Computed values

compound; space group; functional; magnetic moment [μB/formula unit]
Cd3BeTe4; No. 215; HSE06+D3; 0.00